First-principles data

Q: What does r²SCAN give for Tb3FeGaS7 (P6_3, #173)?
A: The isochoric specific heat at 298 K is 0.332 J/(g K).

Q: What does r2SCAN+U give for Li3MnO4 (Pmn21)?
A: The isochoric specific heat at 298 K is 1.02 J/(g K).

Task: estimate the r2SCAN+rVV10 result for C2H4K2N8O2 (P2_1/c, #14).
Answer: isochoric specific heat at 298 K 0.907 J/(g K)

Q: What does r²SCAN give for Ba2CuO2Cl (R-3m, #166)?
A: The isochoric specific heat at 298 K is 0.330 J/(g K).

Q: What does r2SCAN+rVV10 give for RbAgZrSeS2 (P2_1/m, #11)?
A: The isochoric specific heat at 298 K is 0.330 J/(g K).

Q: What does r2SCAN+rVV10 give for Ca3In2As4 (Pnnm, #58)?
A: The isochoric specific heat at 298 K is 0.330 J/(g K).

Task: estimate the r²SCAN result for PtGeSe (Pca2_1, #29).
Answer: isochoric specific heat at 298 K 0.202 J/(g K)

Task: estimate the r²SCAN result for Sr3Ag2Fe2O5Se2 (I4/mmm, #139).
Answer: isochoric specific heat at 298 K 0.374 J/(g K)

Task: estimate the r2SCAN+U result for BaCaVO(PO4)2 (P2_1/c, #14).
Answer: isochoric specific heat at 298 K 0.548 J/(g K)

Task: estimate the r²SCAN result for Ca2ZnAsP (Cmc2_1, #36).
Answer: isochoric specific heat at 298 K 0.464 J/(g K)

Q: What does r²SCAN give for NaScAs2O7 (C2, #5)?
A: The isochoric specific heat at 298 K is 0.607 J/(g K).

Q: What does r²SCAN give for dirhodium trisulfate (Rh2(SO4)3) (R-3, #148)?
A: The isochoric specific heat at 298 K is 0.536 J/(g K).

Task: estimate the r²SCAN result for Cu3TaTeSe2S (Cm, #8).
Answer: isochoric specific heat at 298 K 0.273 J/(g K)

Task: estimate the r2SCAN+rVV10 result for K2NaInP2 (Ibam, #72).
Answer: isochoric specific heat at 298 K 0.510 J/(g K)

Task: estimate the r2SCAN+U result for Co2Si(P2O7)2 (C2/c).
Answer: isochoric specific heat at 298 K 0.663 J/(g K)

Q: What does r2SCAN+rVV10 give for BGGSe (BaGa2GeSe6) (P1, #1)?
A: The isochoric specific heat at 298 K is 0.287 J/(g K).

Task: estimate the r2SCAN+rVV10 result for samarium tribromide (SmBr3) (Cmcm, #63).
Answer: isochoric specific heat at 298 K 0.249 J/(g K)

Q: What does r2SCAN+rVV10 give for MnSbSe2Br (Pnma, #62)?
A: The isochoric specific heat at 298 K is 0.291 J/(g K).

Q: What does r²SCAN give for Sr2Pd3O8 (C2/m)?
A: The isochoric specific heat at 298 K is 0.397 J/(g K).

Task: estimate the r2SCAN+U result for CaV(BO3)2 (P-1, #2).
Answer: isochoric specific heat at 298 K 0.753 J/(g K)

Q: What does r²SCAN give for CdBeO2 (I-42d, #122)?
A: The isochoric specific heat at 298 K is 0.452 J/(g K).

Q: What does r²SCAN give for In2Ga3P3S3 (Pmm2)?
A: The isochoric specific heat at 298 K is 0.389 J/(g K).

Task: estimate the r2SCAN+rVV10 result for Al2SbP (I-42d, #122).
Answer: isochoric specific heat at 298 K 0.418 J/(g K)

Q: What does r²SCAN give for kesterite Ag2ZnSiSe4?
A: The isochoric specific heat at 298 K is 0.299 J/(g K).

Task: estimate the r2SCAN+rVV10 result for 1T-Gd2CCl2.
Answer: isochoric specific heat at 298 K 0.286 J/(g K)

Q: What does r²SCAN give for Ba2Y(CO3)2F3 (Pbcn, #60)?
A: The isochoric specific heat at 298 K is 0.464 J/(g K).

Task: estimate the r²SCAN result for La3ONSe2 (C2/m, #12).
Answer: isochoric specific heat at 298 K 0.262 J/(g K)

Q: What does r2SCAN+U give for VSiF6 (R-3)?
A: The isochoric specific heat at 298 K is 0.767 J/(g K).

Task: estimate the r2SCAN+rVV10 result for BaGdCuTe3 (Cmcm, #63).
Answer: isochoric specific heat at 298 K 0.198 J/(g K)

Task: estimate the r²SCAN result for barium bismuth oxyborate (BaBiBO4) (P2_1/m, #11).
Answer: isochoric specific heat at 298 K 0.299 J/(g K)

Task: estimate the r2SCAN+rVV10 result for MgGeF4 (C2).
Answer: isochoric specific heat at 298 K 0.724 J/(g K)

Q: What does r2SCAN+rVV10 give for Cs2P2Se6 (Immm, #71)?
A: The isochoric specific heat at 298 K is 0.288 J/(g K).